First-principles data

According to G0W0@r2SCAN (with r2SCAN's spin-orbit coupling added), CsTaF6 (#148) has a calculated minimum direct band gap (G0W0+SOC) of 11.12 eV and a calculated energy of the minimum direct gap above E_g in G₀W₀ with SO coupling of 0.02 eV. According to G0W0@r2SCAN (with r2SCAN's spin-orbit coupling added), Ba3V6O17(O2) (#1) has a calculated minimum direct band gap (G0W0+SOC) of 3.94 eV and a calculated energy of the minimum direct gap above E_g in G₀W₀ with SO coupling of 0.00 eV. At the G0W0@r2SCAN (with r2SCAN's spin-orbit coupling added) level, K4UO2(PO4)2 (#137) shows a calculated minimum direct band gap (G0W0+SOC) of 6.25 eV and a calculated energy of the minimum direct gap above E_g in G₀W₀ with SO coupling of 0.00 eV. According to G0W0@r2SCAN (with r2SCAN's spin-orbit coupling added), Y2ZnSe4 spinel has a calculated minimum direct band gap (G0W0+SOC) of 1.47 eV and a calculated energy of the minimum direct gap above E_g in G₀W₀ with SO coupling of 0.00 eV. According to G0W0@r2SCAN (with r2SCAN's spin-orbit coupling added), CdGa2SnN4 (I-42m) has a calculated minimum direct band gap (G0W0+SOC) of 1.34 eV and a calculated energy of the minimum direct gap above E_g in G₀W₀ with SO coupling of 0.00 eV.